{"formula": "(101)-oriented Al8Cu4Tb surface", "sg": "#139", "case": "terminated by a half-occupied layer of Al over Al and Cu2Al2", "xc": "DFT-r2SCAN", "work function Φ [eV]": 4.32}
{"formula": "cubic CdO(100) deposited on rhombohedral La2GeI2(0001)", "xc": "r2SCAN+rVV10 with HSE06 band edges", "valence-band edge of CdO above that of La2GeI2 [eV]": -0.49, "conduction-band edge of CdO above that of La2GeI2 [eV]": -0.24}